DFT results

Within DFT-r2SCAN, orthorhombic IrNiGe₂ (#26) is found to have a C_abs/V of a small sphere in water (400–700 nm) of 12 μm²/μm³ and a C_abs/V of a small sphere in water (700–1350 nm) of 3.9 μm²/μm³.
trigonal Sn₂HfRa₃O₉ (#164) was studied in DFT-r2SCAN, where its conduction-band density-of-states effective mass equals 0.29 m₀, its N_C (300 K) equals 3.9e+18 per cm³, its E_CB2 − E_CB1 equals 2.60 eV, its hole effective mass equals 2.3 m₀, its hole density-of-states effective mass equals 9.6 m₀ and its effective density of states for holes at room temperature equals 7.5e+20 per cm³.
Within r2SCAN+SOC, monoclinic RhAs₂ (#14) (remark: The undoped crystal's own electrons and holes change the coefficient by 10 μV/K or more up to 10¹⁹ per cm³ at 600 K and up to 10²⁰ at 900 K, and the second set's often at heavier doping and lower temperature too. Those values hang on the gap, and on giving electrons and holes the same relaxation time. r2SCAN usually makes a gap too narrow. HSE06 gives these bands a gap of 0.68 eV) is found to have a S (undoped, third-best conducting axis, 300 K) of -82 uV/K, a S (undoped, third-best conducting axis, 600 K) of -45 uV/K and a S (undoped, third-best conducting axis, 900 K) of 43 uV/K.
Within DFT-r2SCAN, orthorhombic Al₅Ni₂La (#71) is found to have an electrical resistivity along the a axis at room temperature of 9.2 μΩ cm, a resistivity ρ_b at room temperature of 14 μΩ cm and a resistivity ρ_c at room temperature of 12 μΩ cm.
tetragonal Al₄AgSr₂Si₃ (#115) was studied in DFT-r2SCAN, where its optical dielectric constant (real part, 633 nm) equals 1.0 and its dielectric loss factor ε″ at 633 nm wavelength equals 20.
a Fd3̄m cobalt chromite (100)/P4/nmm lanthanum copper oxysulfide (001) stack was studied in r2SCAN+rVV10, where its work of separation W_sep equals 1.94 J/m², its closest atomic contact across the interface equals 1.84 angstrom and its interface dipole Δ equals 1.42 eV.
Li4CuOsO6 (C2) was studied in r2SCAN+U, where its net magnetization equals 0.00 μB per atom.
Within r2SCAN+U, trigonal WLa₂O₆ (#147) is found to have a mass density of 7.53 g/cc.
monoclinic Ga₂Cu₂Te₃Se (#5) (for T = 300 K) was studied in r2SCAN+rVV10, where its lattice thermal conductivity κ_L in the a direction equals 10 W/mK, its b-direction phonon thermal conductivity k_ph equals 9.8 W/mK and its LTC along the c-axis equals 9.8 W/mK.
monoclinic CaAg₃O₁₃P₃ (#11) was studied in DFT-r2SCAN, where its electric field gradient (EFG) V_zz at calcium nuclei equals -2.92 ×10²¹ V/m², its EFG asymmetry parameter η at the Ca site equals 0.49, its magnitude of the Ca quadrupole coupling constant equals 2.88 MHz and its highest zero-field quadrupole resonance frequency of the Ca nuclei equals 0.602 MHz.
Within r2SCAN+rVV10, tetragonal CoCeSi (#129) (uniaxially strained by +1.5% along [001], zero transverse strain) is found to have a net magnetization of 0.42 μB per atom.
Within r2SCAN+rVV10, monoclinic In₃AsSe₃ (#8) (for T = 600 K) is found to have a lattice thermal conductivity κ_L of 0.97 W/mK, a lattice thermal conductivity κ_l in the absence of isotopic disorder of 0.98 W/mK, a lattice thermal conductivity including grain-boundary scattering (100 nm grains) of 0.81 W/mK, a lattice thermal diffusivity of 0.69 mm²/s, a C_V/V of 1.40 MJ/(m³ K) and a heat-capacity-weighted mean anharmonic linewidth relative to frequency (%) of 5.9.